Q: What does Boltzmann equation in r²SCAN+U, with As's mass set to 52 give for Cu5O2(AsO4)2 (space group P-1) (temperature: 300, mass of: As, mass: 52.0) (remark: without scattering by spins)?
A: The lattice thermal conductivity along b at 300 K by the Boltzmann equation in r2SCAN+U, with one element's mass changed is 2.69 W/(m K) and the lattice thermal conductivity along c at 300 K by the Boltzmann equation in r2SCAN+U, with one element's mass changed is 2.65 W/(m K).

Q: What does Boltzmann equation in r²SCAN+U, with Mg's mass set to 63.5 give for CuMg2V2O8 (space group P21/c, No. 14) (temperature: 300, mass of: Mg, mass: 63.5) (remark: without scattering by spins)?
A: The lattice thermal conductivity along b at 300 K by the Boltzmann equation in r2SCAN+U, with one element's mass changed is 6.63 W/(m K) and the lattice thermal conductivity along c at 300 K by the Boltzmann equation in r2SCAN+U, with one element's mass changed is 5.65 W/(m K).

Q: What does Boltzmann equation in r²SCAN+U, with La's mass set to 32 give for La3FeO6 (space group Cmc21, No. 36) (temperature: 300, mass of: La, mass: 32.0) (remark: without scattering by spins)?
A: The lattice thermal conductivity along b at 300 K by the Boltzmann equation in r2SCAN+U, with one element's mass changed is 3.26 W/(m K) and the lattice thermal conductivity along c at 300 K by the Boltzmann equation in r2SCAN+U, with one element's mass changed is 4.60 W/(m K).